First-principles data

According to r2SCAN+rVV10, orthorhombic Ba2CaPbTi4O12 in Fmm2, No. 42 has a volume of the conventional unit cell of 989.1 Å³ and a number of atoms in the cell of 80. At the PET-OMat-S (machine-learned potential) level, Ga6PSb2As3 in P1 shows a volume of the conventional unit cell of 302.7 Å³ and a number of formula units Z of 1.